Calculated properties

Within r2SCAN+rVV10, La6Sb3As2P (space group C2/m) is found to have a ρ × λ (worst axis) of 251 ×10⁻¹⁶ Ω m².